{"compound": "AgCuGa₄NiPt", "space_group": "Pmm2", "method": "SOGGA", "unit cell volume [Å³]": 113.2, "number of formula units Z": 1}
{"compound": "Nb2Mo4C5", "space_group": "C2/m", "method": "r2SCAN", "unit cell volume [Å³]": 256.5, "number of atoms in the cell": 22, "volume per atom [Å³]": 11.66}